Computed values

LaGa₂Si₂ [P-3m1]
functional: HSE06
unit-cell volume (Z = 1): 109.1 Å³